DFT results

Task: estimate the PBE+D3 result for zinc-blende ZnS [F-43m, No. 216] (-0.75% uniaxial strain along [111]).
Answer: strain energy E_s 0.429 meV/atom and longitudinal stress in uniaxial tension (+) or compression (−) -0.818 GPa

Task: estimate the PET-MAD-S 1.6 (machine-learned potential) result for ordered Ga0.5Al0.5N [R-3m, No. 166] (+1.6% uniaxial strain along [0001]).
Answer: strain energy E_s 4.099 meV/atom and longitudinal stress in uniaxial tension (+) or compression (−) 9.398 GPa

Task: estimate the SevenNet-l3i5 (machine-learned potential) result for cubic Mn3Ga [Fm-3m, No. 225] (-1% biaxial strain in the (001) plane) (remark: not the ground state).
Answer: strain energy E_s 0.496 meV/atom and ⟨σ_∥⟩ (tension positive) -0.639 GPa

Task: estimate the MACE-MPA-0 (machine-learned potential) result for GaB2N2P [I-4m2, No. 119] (+3.6% biaxial strain in the (001) plane, other dimensions held).
Answer: strain energy E_s 26.21 meV/atom and ⟨σ_∥⟩ (tension positive) 11.82 GPa

Task: estimate the PBEsol result for ordered Sn0.25Si0.75 [P3m1, No. 156] (-2.4% biaxial strain in the (0001) plane, other dimensions held).
Answer: strain energy E_s 16.19 meV/atom and ⟨σ_∥⟩ (tension positive) -4.807 GPa

Task: estimate the PET-OMat-S (machine-learned potential) result for Ta4CrC5 [R-3m, No. 166] (-1% biaxial strain in the (10-10) plane).
Answer: strain energy E_s 3.564 meV/atom and ⟨σ_∥⟩ (tension positive) -5.428 GPa

Task: estimate the MEAM (force field) result for Fe3Ni2 [C2/m, No. 12] (-2.25% uniaxial strain along [001]).
Answer: strain energy E_s 5.443 meV/atom and longitudinal stress in uniaxial tension (+) or compression (−) -6.840 GPa

Q: What does PET-OMAD-S (machine-learned potential) give for rock-salt lead sulfide (+2% biaxial strain in the (001) plane)?
A: The strain energy E_s is 8.715 meV/atom and the ⟨σ_∥⟩ (tension positive) is 2.579 GPa.

Q: What does PET-MAD-S 1.6+D3(BJ) (machine-learned potential) give for magnesite (magnesium carbonate) [R-3c, No. 167] (+1% biaxial strain in the (0001) plane, other dimensions held)?
A: The strain energy E_s is 1.899 meV/atom and the ⟨σ_∥⟩ (tension positive) is 3.231 GPa.

Q: What does PET-OMAD-S+D3(BJ) (machine-learned potential) give for 2H-WSe2 [P63/mmc] (+4.5% biaxial strain in the (0001) plane, other dimensions held)?
A: The strain energy E_s is 58.54 meV/atom and the ⟨σ_∥⟩ (tension positive) is 10.05 GPa.

Q: What does PET-MAD-S 1.6+D3(BJ) (machine-learned potential) give for wurtzite InN [P63mc] (-0.75% biaxial strain in the (10-10) plane)?
A: The strain energy E_s is 1.066 meV/atom and the ⟨σ_∥⟩ (tension positive) is -1.562 GPa.

Q: What does Vashishta (force field) give for InP (indium phosphide) (+2% uniaxial strain along [111], other dimensions held)?
A: The strain energy E_s is 3.759 meV/atom and the longitudinal stress in uniaxial tension (+) or compression (−) is 2.357 GPa.

Task: estimate the r²SCAN result for AuIn2 [Fm-3m, No. 225] (+3% biaxial strain in the (111) plane) (remark: doubtful).
Answer: strain energy E_s 13.16 meV/atom

Q: What does PET-OMAD-S (machine-learned potential) give for cubic strontium fluoride (+1.5% biaxial strain in the (110) plane, other dimensions held)?
A: The strain energy E_s is 3.647 meV/atom and the ⟨σ_∥⟩ (tension positive) is 2.322 GPa.

Q: What does PET-OMat-S+D3(BJ) (machine-learned potential) give for KLaTi2O6 [P4/mmm] (-1.2% biaxial strain in the (001) plane)?
A: The strain energy E_s is 3.648 meV/atom and the ⟨σ_∥⟩ (tension positive) is -4.159 GPa.